Simulation summary

| Compound | Symmetry | System | experimental value | Theory | Remark | Result |
|---|---|---|---|---|---|---|
| SrLi2Al3 | P6/mmm, no. 191 | - | - | DFT-PBEsol | - | bulk modulus B 44 GPa |
| Mg7Zn | P-6m2, no. 187 | +1% [1-100] uniaxial strain | - | DFT-PBEsol | - | cell volume per atom 21.2 Å^3/atom |
| CuMg2V2O8 | P21/c | at 600 K | - | DFT-r2SCAN | - | κ_ph 3.5 W/(m K); phonon thermal conductivity of the isotopically pure crystal 3.6 W/(m K); lattice thermal conductivity at a grain size of 100 nm 2.8 W/(m K); thermal diffusivity of the lattice 1.0 mm²/s; isochoric heat capacity Cv 3.40 MJ/(m³ K); anharmonic phonon linewidth as a percentage of phonon frequency (weighted by heat capacity) 3.7 |
| V14CrIr | Cmmm, no. 65 | - | - | DFT-r2SCAN | - | calculated band gap E_g 0.00 eV |
| Sr3Ga2Si2 | Immm, no. 71 | - | - | DFT-r2SCAN | metallic, and in good metals electrons carry most of the heat | bulk modulus divided by modulus of rigidity 1.31; longitudinal speed of sound 4.87 km/s; shear sound velocity 2.99 km/s; average elastic wave velocity v_m 3.30 km/s; Θ_D 328 K; minimum lattice thermal conductivity κ_min 0.67 W/(m K) |
| Hg2ZnTe3 | Cc, no. 9 | vacant tellurium site (VTe), site 4a: 0.14 0.08 0.38 | - | DFT-HSE06 | - | (2+/0) CTL above the VBM 0.53 eV; (2+/0) CTL below the CBM 0.13 eV |
| ZnSe | - | - | band gap 2.82 eV (zincblende, 0 K) | DFT (LDA) | - | calculated band gap E_g 0.97 eV |
| KNaCdSe2 | I-4m2, no. 119 | - | - | DFT (LDA) | without LO-TO splitting | top zone-centre optical mode 259 1/cm |
| Gd5O4(TeO3)2I3 | C2/m, no. 12 | - | - | r²SCAN shifted to the HSE06 gap | - | threshold energy for direct absorption of 1 per micrometer 3.66 eV; calculated absorption edge offset above E_g 0.11 eV; threshold energy for direct absorption of 10 per micrometer 3.84 eV; direct absorption coefficient at 589 nm 0.00 per μm; ideal PCE at 0.5 μm absorber thickness (direct transitions only) 0.7 % |
| Ga2Y2BN5 | Imm2, no. 44 | - | - | vdW-DF-C09 | doubtful: it includes the strain energy of another functional's geometry | heat of formation -0.88 eV/atom |
| K2TeS2 | Cmc21, no. 36 | (110)-oriented surface | - | r²SCAN+rVV10 | - | γ_surf 0.33 J/m2 |
| K2Te | Fm-3m | - | - | B3LYP | - | heat of formation -1.27 eV/atom |
| Cu2Al | P-3m1 | - | - | DFT-r2SCAN | - | imaginary part of the interband dielectric function at 0.5 eV 31; imaginary part of the interband dielectric function at 0.75 eV 15; imaginary part of the interband dielectric function at 1 eV 6.8; imaginary part of the interband dielectric function at 1.25 eV 3.6; imaginary part of the interband dielectric function at 1.5 eV 3.3; imaginary part of the interband dielectric function at 2 eV 9.3 |
| CaOsF6 | R-3 | - | - | DFT-r2SCAN | - | electron effective mass m_e* along the c direction 31 m_e |
| Pm2O3 | Ia-3 | at 600 K | - | DFT-r2SCAN | - | third-order anharmonic force in classically sampled thermal configurations as a percent of the harmonic force 21; four-phonon percentage of the total scattering rate of heat-carrying phonons 5; percentage contribution of tunneling to thermal conductivity 16 |
| wurtzite InP | P63mc | holes | - | HSE06+SOC | - | Seebeck coefficient at 900 K and a carrier concentration of 1e+18 cm⁻³ 658 μV K⁻¹; Seebeck coefficient at 900 K and a carrier concentration of 1e+19 cm⁻³ 460 μV K⁻¹; Seebeck coefficient at 900 K and a carrier concentration of 1e+20 cm⁻³ 270 μV K⁻¹; Seebeck coefficient at 900 K and a carrier concentration of 1e+21 cm⁻³ 114 μV K⁻¹ |